CoPdSi2 (space group #26) | HISS | density of states N(E) averaged over approximately E_F ± 0.2 eV 0.121 states/eV per atom
Fr2NiCl4 (space group #139) | r2SCAN+U+rVV10 | Bader volume averaged over Fr sites 40.8 Å³ | Bader volume averaged over Ni sites 10.7 Å³ | Bader volume averaged over Cl sites 28.9 Å³
In2SnBi (space group #123) | r2SCAN+rVV10 | real relative permittivity (n² − k²) at 633 nm -26 | Im(ε) at 633 nm 28
Sc8Ni3 (space group #12) | r2SCAN | atomic volume 19.5 Å³/atom